r2SCAN meta-GGA run on ZnTiSb₂O₆ (space group P1, #1) finished: effective hole mass at 24 degrees from the direction perpendicular to the a–c plane = 0.97 m0, mh* at 10° from [10−1] = 4.3 m0, mh* at 21° from [101] = 9.7 m0
SevenNet-l3i5 (machine-learned potential) run on ZnCrP₂O₇ (space group P1, #1) finished: frequency of the lowest Γ-point optical mode (negative values denote imaginary frequencies) = 62.85 cm⁻¹